Calculated properties

| Crystal | Symmetry | Case | Theory | Remark | Surface energy per unit area [J m-2] |
|---|---|---|---|---|---|
| Fe2Pt2PdNi2 | C2/m | (001) face, 11.7 Å film | rMS-RPBEl | doubtful: it includes the strain energy of another functional's geometry | 2.13 |
| Nb8Fe | Fmmm | (001) face, no spin | DFT (r2SCAN) | - | 2.30 |
| CuS2Br6 | P-1 | (1-10) face | r2SCAN+rVV10 | - | 0.17 |
| Y2Sc2Te2Se3S2 | P-1 | (012) face | DFT (r2SCAN) | - | 0.38 |
| orthorhombic platinum silicide | Pnma | (001) face, Si-terminated, with Pt beneath | DFT (r2SCAN) | - | 1.59 |
| Be2TeSe | I-42d | (102) surface | r2SCAN+rVV10 | - | 0.62 |
| V13Re2 | P-1 | (212) face | DFT (r2SCAN) | - | 2.77 |
| Zr2Ge | I4/mcm | (111) face | DFT (PBEsol) | - | 2.12 |
| BaCu2Sb2 | P4/nmm | (100) face, 9.3 Å film | PET-MAD-S 1.6 (machine-learned potential) | - | 0.66 |
| Ba2Ag5Sn3 | P4mm | (112) face | r2SCAN+rVV10 | - | 0.81 |
| Nb3Ge2 | P4/mbm | (100) surface, 6.8 Å film | DFT (r2SCAN) | - | 2.30 |
| SnGe3(SeO3)8 | R-3 | (10-11) face | r2SCAN+rVV10 | - | 0.98 |
| Hf2Co17 | R-3m | (11-23) surface | DFT (r2SCAN) | - | 2.46 |
| AlGeO2N | Cc | (001) surface | DFT (r2SCAN) | - | 1.74 |
| Mg2AgAlSe4 | I-42m | (100) face, 14.9 Å film | MACE-MPA-0 (machine-learned potential) | - | 0.71 |
| beta-strontium orthosilicate | P21/c | (010) face | DFT (r2SCAN) | - | 0.95 |
| NaW3Si6 | P4/mmm | (001) face | r2SCAN+rVV10 | - | 0.28 |
| Sr2BiGeS5 | Cmc21 | (010) face, S-terminated, with Bi beneath | r2SCAN+rVV10 | - | 0.65 |
| Ca5Hg7O12 | C2/c | (11-2) face | DFT (r2SCAN) | - | 0.62 |
| Nb2Cu | I4/mcm | (101) face, 5.7 Å film | DFT (r2SCAN) | - | 2.39 |
| Sc2Pd2Ag | P4/mbm | (100) surface, 14.7 Å film | r2SCAN+SOC | doubtful: it includes the strain energy of another functional's geometry | 1.48 |
| Na2NiF4 | Pbam | (101) face | DFT (r2SCAN) | - | 0.62 |
| Sr3MgAu3 | C2/m | (20-1) surface | DFT (r2SCAN) | - | 0.49 |
| Hf2VC3 | I4/mmm | (110) face, 9.0 Å film | HSE12s | doubtful: it includes the strain energy of another functional's geometry | 1.32 |